{"compound": "ordered Ga₀.₁₂₅Al₀.₈₇₅P", "space_group": "P4̄2m", "system": "V_{P}⁰ (next to 3 Al and 1 Ga), 64-atom cell, from the pure elements", "method": "PBEsol", "energy of formation [eV]": 4.00}